Computed values

| Crystal | Space group | System | Method | Electronic band gap used (HSE06 hybrid functional, spin-orbit effects included) [eV] |
|---|---|---|---|---|
| Bi₂TeS₂ | R3m, No. 160 | - | r2SCAN's bands fitted to HSE06's (with spin-orbit coupling) | 0.31 |
| tetragonal rutile SnO₂ | - | - | r2SCAN's bands fitted to HSE06's (with spin-orbit coupling) | 2.83 |
| ordered ZnSb₁.₅As₀.₅ | P4₁, No. 76 | temperature: 900, bands: hse06, carriers: electrons, doping: 19 | r2SCAN's bands fitted to HSE06's (with spin-orbit coupling) | 1.04 |
| CdCu₂SiSe₂S₂ | C2, No. 5 | - | r2SCAN's bands fitted to HSE06's (with spin-orbit coupling) | 1.86 |